IrFeMg in #74 (spin-parallel state) was studied in BEEF-vdW, where its mean density of states in a window of roughly ±0.4 eV centred on EF equals 0.816 states/eV per atom, its spin polarization around the Fermi energy equals -17.32 % and its highest spin moment of any atom equals 2.108 μB.